r2SCAN shifted to the HSE06 gap gives LiNbO2 (R3m) a refractive index in the long-wavelength limit of 2.77, a high-frequency dielectric constant ε∞ of 7.68, a refractive index at 589 nm of 3.09, a birefringence Δn at long wavelengths of 0.921, a birefringence Δn at 589 nm of 1.296 and a photon energy at which the direct absorption coefficient reaches 1 μm⁻¹ of 2.45 eV. r2SCAN+rVV10 shifted to the HSE06 gap predicts that alpha-PbO2-type calcium dichloride has a refractive index in the long-wavelength limit of 1.67, a high-frequency dielectric constant ε∞ of 2.79, a refractive index at 589 nm of 1.69, a birefringence Δn at long wavelengths of 0.013, a birefringence Δn at 589 nm of 0.014 and a Vd of 48. Experiment gives CaCl2 (hydrophilite, Pnnm) a refractive index of 1.605 (at 589 nm). r2SCAN shifted to the HSE06 gap gives ordered Sn0.875Ge0.125O2 (Immm, orthorhombic) a refractive index in the long-wavelength limit of 1.94, a high-frequency dielectric constant ε∞ of 3.76, a refractive index at 589 nm of 1.98, a birefringence Δn at long wavelengths of 0.080, a birefringence Δn at 589 nm of 0.075 and a Vd of 31. r2SCAN+U shifted to the HSE06 gap predicts that Rb2KCrF6 (I4/m) has a refractive index in the long-wavelength limit of 1.46, a high-frequency dielectric constant ε∞ of 2.14, a refractive index at 589 nm of 1.47, a birefringence Δn at long wavelengths of 0.001, a birefringence Δn at 589 nm of 0.001 and a Vd of 88. r2SCAN+U+rVV10 shifted to the HSE06 gap predicts that TlBiVBr6 (P-31c, trigonal) has a refractive index in the long-wavelength limit of 2.10, a high-frequency dielectric constant ε∞ of 4.42, a refractive index at 589 nm of 2.21, a birefringence Δn at long wavelengths of 0.041, a birefringence Δn at 589 nm of 0.050 and a Vd of 14. r2SCAN+rVV10 shifted to the HSE06 gap gives Tl2USnTe4 (P2/m, monoclinic) a refractive index in the long-wavelength limit of 3.46, a high-frequency dielectric constant ε∞ of 12.0, a refractive index at 589 nm of 3.82, a birefringence Δn at long wavelengths of 0.155, a birefringence Δn at 589 nm of 0.955 and a photon energy at which the direct absorption coefficient reaches 1 μm⁻¹ of 1.32 eV. r2SCAN+rVV10 shifted to the HSE06 gap gives KNaSnS2 (C2/m, monoclinic) a refractive index in the long-wavelength limit of 2.19, a high-frequency dielectric constant ε∞ of 4.81, a refractive index at 589 nm of 2.39, a birefringence Δn at long wavelengths of 0.151, a birefringence Δn at 589 nm of 0.222 and a photon energy at which the direct absorption coefficient reaches 1 μm⁻¹ of 2.35 eV. r2SCAN shifted to the HSE06 gap with spin–orbit coupling predicts that K3YU2O9 (P-3m1) has a refractive index in the long-wavelength limit of 1.97, a high-frequency dielectric constant ε∞ of 3.89, a refractive index at 589 nm of 2.03, a birefringence Δn at long wavelengths of 0.006, a birefringence Δn at 589 nm of 0.008 and a Vd of 23.